In4GaSb5 (I-4)
functional: PET-OMat-S (machine-learned potential)
bulk modulus: 38 GPa

Ni2ZrAl (Fm-3m)
functional: r²SCAN
unscreened Drude plasma frequency ħω_p: 4.53 eV
lowest plasmon energy ħω_pl: 15.81 eV
solar absorptivity of the opaque material: 47 %
fraction of daylight transmitted by a 10-nm-thick film: 28 %
average interband ε₂ between 800 and 2500 nm: 26

sodium hexafluorotitanate (P321)
functional: r²SCAN
maximum thickness-shear-mode (TSM) coupling coefficient k²: 0.8 %
maximum e31,f: 0.14 C m⁻²
energy-harvesting figure of merit FOM_max: 0.41 GPa

CsNa2MnO4 (I-42m)
functional: HSE06
largest magnitude of the magnetisation integrated over one Mn-centred atomic sphere: 1.60 Bohr magnetons

Ca2TeF2 (P-3m1)
functional: HSE06
unit cell dimension a: 4.176 Å
cell length c: 6.979 Å
crystal density: 3.873 g/cm³
nearest-neighbor distance averaged over all atoms: 2.441 Å
smallest first-neighbour distance of fluorine: 2.273 Å
maximum distance from F to its first-shell neighbors: 2.533 Å

Y3WO6(BO3) (P63)
functional: r²SCAN
highest polar longitudinal optical phonon frequency: 1382 cm^-1

YSi2(11-20) [P6/mmm] deposited on AlAs(110) [F-43m]
functional: r²SCAN+rVV10 with HSE06 band edges
remark: this method failed a lab check: a barrier's change between two metals on one substrate
n-type Schottky barrier height: 0.72 eV
p-type Schottky barrier height: 1.26 eV

La2InAl5 (Amm2)
functional: r²SCAN
real part of the dielectric function at 633 nm: -7.7
imaginary part of the dielectric constant at a wavelength of 633 nm: 30

P-3m1 Hf2N2S(01-11) on P42/mnm TiO2(100)
functional: r²SCAN+rVV10
work of separation W_sep: 1.09 J m-2
shortest interatomic distance across the interface: 1.79 Å
dipole-induced potential shift at the interface: -0.173 eV

Rb2NiSb2, slab model of the (100) surface, ~7 Å thick, indexed on the ordered crystal's axes, outermost Sb replaced by As
functional: HLE16
E_vac − E_CBM: 1.4 eV

ZnGe(SO4)3 (R3c)
functional: r²SCAN
convex hull distance ΔE_hull: 3 meV atom⁻¹
energy of cohesion: 4.29 eV atom⁻¹
crystal density: 3.33 g/cm³

YLuAg2Te4 (P-3m1), 1 + 1 superlattice
functional: PBEsol
bulk modulus: 59 GPa

α-Ga4GeO8, absolute temperature 300 K
functional: r²SCAN
100 × F_cubic/F_harmonic at classical thermal displacements: 14
percent of heat-carrying phonon scattering due to four-phonon processes: 4
wave-like tunneling share of κL in percent: 2

CrZr3Se8 (R-3m)
functional: r²SCAN+rVV10
total magnetic moment per atom: 0.0 μB per atom

Hg2BiSbAs2 (Pc), 2 + 2 superlattice
functional: HSE06
calculated band gap: 0.0 eV

monoclinic strontium orthosilicate, conduction electrons
functional: r²SCAN + spin-orbit coupling
Seebeck coefficient at room temperature and a carrier concentration of 1e+18 cm⁻³: -389 μV/K
Seebeck coefficient at room temperature and a carrier concentration of 1e+19 cm⁻³: -199 μV/K
Seebeck coefficient at room temperature and a carrier concentration of 1e+20 cm⁻³: -61 μV/K